Within TM, CuI2Br (#11) is found to have a volume of the conventional unit cell (8 atoms) of 243.6 Å³. Within r2SCAN+rVV10, Sr3O2Cl2 (#166) is found to have a cell volume V (hexagonal axes) of 463.3 Å³ and a number of atoms in the cell of 21. Within r2SCAN+rVV10, LiScBr4 (#10) is found to have a unit cell volume (Z = 1) of 159.5 Å³. Within DFT (r2SCAN), EuAt2·2H2O (#15) is found to have a unit cell volume (Z = 4) of 657.4 Å³. Ca2IrPtZn (Cm) was studied in hybrid DFT (HSE06), where its conventional cell volume (10 atoms) equals 207.3 Å³ and its volume per atom equals 20.73 Å³. Within rev-vdW-DF2, GeBi3SbS7 (P3m1) is found to have a cell volume V (12 atoms) of 296.6 Å³ and a volume per atom of 24.72 Å³. Within PET-OMat-S (machine-learned potential), 9R-BaRuO3 is found to have a conventional cell volume (hexagonal axes) of 638.8 Å³ and a number of atoms in the cell of 45. Hf6GeAs2 (#143) was studied in DFT (r2SCAN), where its volume of the conventional unit cell (Z = 2) equals 343.3 Å³. tetragonal PbTiO3 was studied in PBE+U (remark: doubtful: it relaxed to a cell whose proportions differ from the given one's by over 8%), where its volume of the unit cell equals 71.03 Å³ and its number of formula units Z equals 1. Within r2SCANh, Ca2Pb2ZrTi3O12 (#1) is found to have a volume of the unit cell of 245.2 Å³, a number of formula units Z of 1 and a volume per atom of 12.26 Å³. Within EAM (force field), Ti3MoPt (#63) is found to have a unit cell volume of 335.7 Å³ and a number of formula units Z of 4. Within SevenNet-l3i5 (machine-learned potential), Sr6SiGeO2 (#123) is found to have a unit cell volume of 262.4 Å³, a number of atoms in the cell of 10 and a volume per atom of 26.24 Å³. Hg3AuO2Br (#9) was studied in r2SCAN+rVV10, where its unit cell volume equals 628.3 Å³ and its number of atoms in the cell equals 28. Ti2P (#62) was studied in MS0, where its volume of the unit cell equals 177.3 Å³ and its number of formula units Z equals 4. BaPbGa4O8 (#6) was studied in DFT (r2SCAN), where its conventional cell volume equals 219.1 Å³ and its number of atoms in the cell equals 14. AuP5O13 (#7) was studied in r2SCAN+rVV10, where its unit-cell volume equals 953.0 Å³ and its number of formula units Z equals 4.